hexagonal YAuSb [P6₃/mmc, no. 194] by r2SCAN → unit cell volume 295.3 Å³, number of formula units Z 4
orthorhombic ZnGeAs₂ [Ama2, no. 40] by r2SCAN → volume of the conventional unit cell (Z = 8) 725.6 Å³, volume per atom 22.68 Å³
tetragonal ordered Hf₀.₅Ti₀.₅O₂ [I4₁/amd, no. 141] by PET-OMAD-S+D3(BJ) (machine-learned potential) → conventional cell volume (24 atoms) 283.6 Å³
elpasolite Cs₂NaSbCl₆ by r2SCAN+rVV10 → volume of the conventional unit cell (Z = 4) 1216 Å³
Ga2B4AsSb5 [Pmm2] by r2SCAN → unit cell volume 246.5 Å³, number of formula units Z 1
ZrTi3Te8 [R-3m] by LDA → unit cell volume (hexagonal axes) 955.8 Å³, number of formula units Z 3, volume per atom 26.55 Å³
K2PbWF12 [Cmmm] by PBE → unit cell volume (Z = 2) 646.0 Å³
rhombohedral LiCa₂AgCl₆ [R3, no. 146] by PBEsol+D3(BJ) → cell volume (hexagonal axes) 686.1 Å³, number of atoms in the cell 30, volume per atom 22.87 Å³